r2SCAN gives Tl11Cd2Cs5 in Amm2 an energy above the hull (EAH) of 0.0 meV per atom, an atomisation energy per atom of 1.76 eV/atom, a total density of states (TDOS) at EF of 0.25 per eV per atom, a bare linear specific-heat coefficient γb of 10.6 mJ/(mol K²), a ρ_calc of 7.39 g cm⁻³ and an E_form (SOC) of -0.210 eV/atom. r2SCAN gives Zr2V4Ge3C3 in C2/c an energy above the hull (EAH) of 46 meV per atom, an atomisation energy per atom of 6.02 eV/atom, a total density of states (TDOS) at EF of 0.61 per eV per atom, a bare linear specific-heat coefficient γb of 17.3 mJ/(mol K²) and a ρ_calc of 6.74 g cm⁻³. r²SCAN+U+rVV10 gives Mn2HgKCl8 in P-1 an energy above the hull (EAH) of 99 meV per atom, a total density of states (TDOS) at EF of 0.25 per eV per atom, a bare linear specific-heat coefficient γb of 7.1 mJ/(mol K²), a ρ_calc of 3.40 g cm⁻³ and an E_form (SOC) of -1.318 eV/atom. r2SCAN predicts that PtPd3LaB in P6/mmm has an energy above the hull (EAH) of 34 meV per atom, an atomisation energy per atom of 5.39 eV/atom, a total density of states (TDOS) at EF of 0.28 per eV per atom, a bare linear specific-heat coefficient γb of 4.02 mJ/(mol K²), a ρ_calc of 11.11 g cm⁻³ and an E_form (SOC) of -0.695 eV/atom.